Computed values

Formula; Space group; Method; Result
Y5Ni2Sb; I4/mcm; r2SCAN; "energy above the hull (EAH) 16 meV per atom; E_coh 4.61 eV per atom; electronic DOS g(E_F) 0.81 per eV per atom; Sommerfeld constant without mass enhancement 15.20 mJ/(mol K²); mass per unit volume 5.81 g/cm^3; formation energy per atom including spin-orbit coupling -0.555 eV per atom"
Co₂HfGa intermetallic; Fm3̄m; r2SCAN; "energy above the hull (EAH) 0.0 meV per atom; E_coh 5.12 eV per atom; electronic DOS g(E_F) 0.24 per eV per atom; Sommerfeld constant without mass enhancement 2.28 mJ/(mol K²); mass per unit volume 11.14 g/cm^3; formation energy per atom including spin-orbit coupling -0.460 eV per atom"
Sc₂AsSe; Pmmn; r2SCAN; "energy above the hull (EAH) 9 meV per atom; E_coh 5.12 eV per atom; electronic DOS g(E_F) 0.37 per eV per atom; Sommerfeld constant without mass enhancement 3.48 mJ/(mol K²); mass per unit volume 4.94 g/cm^3"
La₅Ru₂In intermetallic; I4/mcm; r2SCAN; "energy above the hull (EAH) 38 meV per atom; E_coh 4.73 eV per atom; electronic DOS g(E_F) 0.98 per eV per atom; Sommerfeld constant without mass enhancement 18.48 mJ/(mol K²); mass per unit volume 7.18 g/cm^3"
Sc₂HfGa₅ intermetallic; I4mm; r2SCAN; "energy above the hull (EAH) 70 meV per atom; E_coh 4.13 eV per atom; electronic DOS g(E_F) 0.38 per eV per atom; Sommerfeld constant without mass enhancement 7.20 mJ/(mol K²); mass per unit volume 7.17 g/cm^3; formation energy per atom including spin-orbit coupling -0.550 eV per atom"
Sc₃Hf₂Zn₃ intermetallic; Immm; r2SCAN; "energy above the hull (EAH) 41 meV per atom; E_coh 3.92 eV per atom; electronic DOS g(E_F) 0.61 per eV per atom; Sommerfeld constant without mass enhancement 11.60 mJ/(mol K²); mass per unit volume 7.32 g/cm^3; formation energy per atom including spin-orbit coupling -0.266 eV per atom"
Y₆SnAs₂Se₃; C2/m; r2SCAN+rVV10; "energy above the hull (EAH) 17 meV per atom; E_coh 5.47 eV per atom; electronic DOS g(E_F) 0.29 per eV per atom; Sommerfeld constant without mass enhancement 8.3 mJ/(mol K²); mass per unit volume 5.73 g/cm^3; formation energy per atom including spin-orbit coupling -1.825 eV per atom"
barium titanium arsenide (BaTiAs₂); Cmcm; r2SCAN+rVV10; "energy above the hull (EAH) 63 meV per atom; E_coh 4.47 eV per atom; electronic DOS g(E_F) 0.02 per eV per atom; Sommerfeld constant without mass enhancement 0.20 mJ/(mol K²); mass per unit volume 5.34 g/cm^3"
rubidium iron niobium telluride (RbFeNbTe₃); P2₁/m; r2SCAN+rVV10; "energy above the hull (EAH) 26 meV per atom; E_coh 3.96 eV per atom; electronic DOS g(E_F) 0.06 per eV per atom; Sommerfeld constant without mass enhancement 0.78 mJ/(mol K²); mass per unit volume 5.89 g/cm^3; formation energy per atom including spin-orbit coupling -0.615 eV per atom"
ordered Y₂Sn₀.₅Ge₀.₅Se; I4̄m2; r2SCAN+rVV10; "energy above the hull (EAH) 36 meV per atom; E_coh 5.36 eV per atom; electronic DOS g(E_F) 0.14 per eV per atom; Sommerfeld constant without mass enhancement 1.32 mJ/(mol K²); mass per unit volume 5.66 g/cm^3; formation energy per atom including spin-orbit coupling -1.570 eV per atom"
MgCoNi intermetallic; Amm2; r2SCAN; "energy above the hull (EAH) 27 meV per atom; E_coh 3.77 eV per atom; electronic DOS g(E_F) 0.62 per eV per atom; Sommerfeld constant without mass enhancement 4.41 mJ/(mol K²); mass per unit volume 6.03 g/cm^3"
MgTiZn2; P4/mmm; r2SCAN; "energy above the hull (EAH) 47 meV per atom; E_coh 2.51 eV per atom; electronic DOS g(E_F) 0.34 per eV per atom; Sommerfeld constant without mass enhancement 3.24 mJ/(mol K²); mass per unit volume 5.22 g/cm^3"